crystal & symmetry & system & method & surface electron affinity [eV] \\
\hline
Sr2Ti2As2OF2(101) surface & I4/mmm & top layer As, then Ti, from the bulk band edges & r2SCAN & 4.39 \\
Cs3CoCl5(101) surface & I4/mcm & top layer half a layer of Cl, then Cl and Cs, from the bulk band edges & HSE06 & 2.68 \\